rev-vdW-DF2 predicts that AlB2-type NbB<sub>2</sub> in P6/mmm has a volume of the unit cell of 27.72 Å³, a number of formula units Z of 1 and a volume per atom of 9.240 Å³.
PET-OMat-S (machine-learned potential) gives TiCrRu2Ir4 in P4/mmm a unit cell volume (Z = 1) of 112.6 Å³.